Computed values

Rb₂Ni(SeO₄)₂·6H₂O (P2₁/c) by r²SCAN+U -> Pugh ratio (K/G) 2.75, longitudinal sound velocity v_L 3.71 km/s, v_t 1.84 km/s, Debye-averaged speed of sound 2.06 km/s, Debye temperature 272 K, minimum lattice contribution to the thermal conductivity 0.81 W m⁻¹ K⁻¹
Sc₂WO₆ (P4₂/mnm), for T = 300 K by DFT (r2SCAN) -> frequency at 50% cumulative lattice thermal conductivity 75 1/cm, frequency at 90% cumulative lattice thermal conductivity 219 1/cm